PET-OMat-S (machine-learned potential) gives SrCo2Al9 (P6/mmm) a cell volume of 212.2 Å³ and a number of formula units Z of 1.

HSE06+D3(BJ) predicts that Mo2Re2S7Te (Pm) has a cell volume (12 atoms) of 205.9 Å³ and a volume per atom of 17.16 Å³.

r²SCAN+U gives Ni2Sc2O7 (Fd-3m) a cell volume (Z = 8) of 844.8 Å³.

LDA gives blue gold (AuIn2) a cell volume (12 atoms) of 271.0 Å³ and a volume per atom of 22.58 Å³.

r²SCAN+U+rVV10 predicts that KV2Br6 (C2/m) has a cell volume (Z = 2) of 548.1 Å³.

PBEsol predicts that Ag4Al3 (R3m) has a cell volume (hexagonal axes) of 342.5 Å³, a number of atoms in the cell of 21 and a volume per atom of 16.31 Å³.

TM predicts that SrInAs (P-6m2) has a cell volume of 83.40 Å³ and a number of atoms in the cell of 3.

PET-OMAD-S (machine-learned potential) predicts that ZrSnS4 (I-4) has a cell volume (12 atoms) of 339.4 Å³.

revTPSS gives MgZr2Sn (P4/mmm) a cell volume of 85.32 Å³, a number of atoms in the cell of 4 and a volume per atom of 21.33 Å³.

MACE-MPA-0 (machine-learned potential) gives Y2ScInN4 (R3m) a cell volume (hexagonal axes, 24 atoms) of 324.8 Å³.

PET-OMat-S (machine-learned potential) predicts that Al4NPAs2 (R3m) has a cell volume (hexagonal axes) of 464.9 Å³, a number of atoms in the cell of 24 and a volume per atom of 19.37 Å³.

PBEsol predicts that RbYIn2I6 (R3) has a cell volume (hexagonal axes) of 1364 Å³ and a number of formula units Z of 3.